Simulation summary

Crystal; Symmetry; Method; Remark; Result
MgThI₆; P3̄1m, #162; SevenNet-l3i5+D3(BJ) (machine-learned potential); -; "volume of the unit cell 329.7 Å³; number of formula units Z 1"
Ag2BeSnS4; I-42m; r2SCAN+rVV10; -; volume of the unit cell (16 atoms) 333.4 Å³
BaSrF2; R-3m; optB86b-vdW; -; volume of the unit cell (hexagonal axes, 12 atoms) 335.9 Å³
HgThMoSe6; P1; r2SCAN+rVV10; -; volume of the unit cell (72 atoms) 1946 Å³
Pb2SSe; R-3m; PBEsol; -; "volume of the unit cell (hexagonal axes) 324.4 Å³; number of formula units Z 3; volume per atom 27.03 Å³"
TiV₃Mn₆Fe₈Si₆; Pmmm, #47; r²SCAN; -; volume of the unit cell (24 atoms) 261.6 Å³
NiAg₇; I4/mmm, #139; MACE-MPA-0 (machine-learned potential); -; "volume of the unit cell 274.0 Å³; number of formula units Z 2"
HfZr2TiS8; C222; MACE-MPA-0+D3(BJ) (machine-learned potential); -; "volume of the unit cell 517.7 Å³; number of formula units Z 2; volume per atom 21.57 Å³"
CuNi₂Te₃; P2₁/m, #11; r2SCAN+rVV10; -; "volume of the unit cell 253.7 Å³; number of formula units Z 2"
ZrPN3; Amm2; r²SCAN; -; "volume of the unit cell 145.2 Å³; number of atoms in the cell 10"
ordered Ba₀.₂₅Sr₀.₂₅Ca₀.₅F₂; P2/m, #10; PBEsol; -; volume of the unit cell (12 atoms) 185.7 Å³
Ni5Al3; Cmmm; PBEsol; -; "volume of the unit cell (Z = 2) 181.3 Å³; volume per atom 11.33 Å³"
Fe₃O₅; Amm2, #38; PBE; -; "volume of the unit cell 350.7 Å³; number of atoms in the cell 32"
K₂Pb₂S₃; I2₁3, #199; r²SCAN; -; "volume of the unit cell 898.0 Å³; number of atoms in the cell 28"
gallium monoxide; Imm2, #44; PBEsol; -; "volume of the unit cell 122.7 Å³; number of atoms in the cell 8"
Mg₄Rh₂Te₇; P6₃/mmc, #194; r²SCAN; -; "volume of the unit cell (26 atoms) 643.0 Å³; volume per atom 24.73 Å³"
In₂HfS₃; P2₁/m, #11; r2SCAN+rVV10; -; volume of the unit cell (Z = 2) 290.9 Å³
braunite Mn₇SiO₁₂; -; HSEsol; -; "volume of the unit cell 1621 Å³; number of formula units Z 8"
BaCu₂; P6/mmm, #191; r²SCAN; -; "volume of the unit cell (Z = 1) 73.62 Å³; volume per atom 24.54 Å³"
Ni2PtAl3; P4/mmm; r²SCAN; -; volume of the unit cell (6 atoms) 75.78 Å³
Ba2Au; I4/mcm; PET-MAD-S 1.6 (machine-learned potential); -; volume of the unit cell (Z = 4) 489.6 Å³
Sc₂NiPt; Fm3̄m, #225; r²SCAN; -; "volume of the unit cell 267.5 Å³; number of atoms in the cell 16"
Sc4C2PI; P63/mmc; r2SCAN+rVV10; -; volume of the unit cell (Z = 2) 276.0 Å³
Hf₂Mn₄Al₃; P3̄m1, #164; PET-OMat-S (machine-learned potential); -; volume of the unit cell (Z = 1) 128.1 Å³
BaCuAsSe₃; P2₁/m, #11; r2SCAN+rVV10; -; "volume of the unit cell (12 atoms) 297.8 Å³; volume per atom 24.82 Å³"
ordered Rb₀.₅Li₀.₅Br; Immm, #71; r²SCAN; -; volume of the unit cell (16 atoms) 504.6 Å³
tetragonal perovskite lead titanate; -; r²SCAN; -; "volume of the unit cell (Z = 1) 66.21 Å³; volume per atom 13.24 Å³"
VSiSb; P4/nmm, #129; PBE; -; "volume of the unit cell 99.54 Å³; number of formula units Z 2"
Cd₂Zn₄S₅Te; P3, #143; Stillinger-Weber (force field); -; volume of the unit cell (Z = 1) 274.2 Å³
BaCa2CuSi2O8; P-3m1; SevenNet-0 (machine-learned potential); -; "volume of the unit cell (14 atoms) 180.2 Å³; volume per atom 12.87 Å³"
SrTiO3; R3m; rigid-ion Morse (force field); doubtful; volume of the unit cell (hexagonal axes, Z = 3) 181.1 Å³
D03 Fe₃Ga; -; MS2; -; "volume of the unit cell (16 atoms) 185.4 Å³; volume per atom 11.59 Å³"